Simulation summary

ZrNi2Pt (I-4m2, #119)
functional: r2SCAN meta-GGA
real permittivity ε′ at 633 nm: 12
absorptive part ε2 of the complex permittivity for 633 nm light: 23

Y6Ir5 (Immm, #71)
functional: r2SCAN meta-GGA
real permittivity ε′ at 633 nm: -5.7
absorptive part ε2 of the complex permittivity for 633 nm light: 9.8

SrLa3Ge8 (P-4m2, #115)
functional: r2SCAN meta-GGA
real permittivity ε′ at 633 nm: -5.8
absorptive part ε2 of the complex permittivity for 633 nm light: 17

Nb3W2Mo4 (P-3m1, #164)
functional: r2SCAN meta-GGA
real permittivity ε′ at 633 nm: -3.4
absorptive part ε2 of the complex permittivity for 633 nm light: 27

Ni7GeP2 (I4/mmm, #139)
functional: r2SCAN meta-GGA
real permittivity ε′ at 633 nm: -6.2
absorptive part ε2 of the complex permittivity for 633 nm light: 17

La3ZrP5 (P63/mcm, #193)
functional: r2SCAN meta-GGA
real permittivity ε′ at 633 nm: 11
absorptive part ε2 of the complex permittivity for 633 nm light: 14

Nb2VW3Mo6 (Immm, #71)
functional: r2SCAN meta-GGA
real permittivity ε′ at 633 nm: -2.6
absorptive part ε2 of the complex permittivity for 633 nm light: 28

Ba4Au3 (R-3m, #166)
functional: r2SCAN meta-GGA
real permittivity ε′ at 633 nm: -5.2
absorptive part ε2 of the complex permittivity for 633 nm light: 5.4